LDA gives cubic antiperovskite Ba3SnO a conventional cell volume of 153.4 Å³ and a number of atoms in the cell of 5.
PBEsol gives Lu3PBi2 (P-3m1) a unit cell volume of 153.6 Å³, a number of atoms in the cell of 6 and a volume per atom of 25.60 Å³.
PBEsol gives YRu2GeC (Cmcm) a unit cell volume of 305.2 Å³, a number of formula units Z of 4 and a volume per atom of 15.26 Å³.
rVV10 predicts that C2I4S2 (P21/c) has a volume of the conventional unit cell of 482.3 Å³ and a number of formula units Z of 2.
rVV10 predicts that In3Ga3SeS2Te3 (P1) has a unit cell volume of 349.3 Å³ and a number of atoms in the cell of 12.
SevenNet-l3i5 (machine-learned potential) gives YAgSi (P-6m2) a unit cell volume of 62.08 Å³ and a number of formula units Z of 1.
r2SCAN+U gives MgTiO2 (C2) a volume of the unit cell of 482.9 Å³, a number of formula units Z of 12 and a volume per atom of 10.06 Å³.
rVV10 predicts that BeZnI3Br (P1) has a cell volume (6 atoms) of 205.6 Å³.